Computed values

HgKSbS3 in C2/c, monoclinic / r²SCAN+rVV10 / total spin moment 0.00 μB per formula unit
WCo7 in Fm-3m / rVV10 / total spin moment 8.07 μB per formula unit
Sm3Li2K4H10 in I4/mmm, tetragonal / GGA-PBE (remark: 4f moments left out) / total spin moment 0.00 μB per formula unit
InCd2CsTe4 in P3121, trigonal / HSE / total spin moment 0.00 μB per formula unit
Sc5Ga3 in P63/mcm / HSE / total spin moment 0.00 μB per formula unit
Al9Cr2Sr in P6/mmm, hexagonal / GGA-PBE / total spin moment 0.01 μB per formula unit
ZnPd2 in Pnma, orthorhombic / r²SCAN / total spin moment 0.00 μB per formula unit
Ni7Ru in P-6m2 / PBEsol+SOC (remark: another spin order may be lower) / total spin moment 4.93 μB per formula unit